Formula  Method  Remark  Valence offset (film less substrate) [eV]  Conduction offset (film less substrate) [eV]
I-42d AgInSe2(110) on P-4m2 AlInAs2(112) [zincblende (110)], fit 2  r2SCAN+rVV10 with HSE06 band edges  not checked against measurements  -0.40  -0.92
P-3m1 La2O2S(0001) grown on F-43m AlAs(111)B, lattice match 2  r2SCAN+rVV10 with HSE06 band edges  -  -1.20  0.905
P-3m1 La2O2S(01-11) on I-42d CuGaS2(101)  r2SCAN+rVV10 with HSE06 band edges  -  -1.01  0.886
P6_3mc BeO(10-10) grown on Fm-3m LiI(100)  r2SCAN+rVV10 with HSE06 band edges  -  -2.82  1.81